Computed values

| Crystal | Symmetry | Theory | Heat of formation [eV per atom] |
|---|---|---|---|
| magnesium cobalt boride MgCo3B2 | P6/mmm, hexagonal | DFT (PBE) | -0.29 |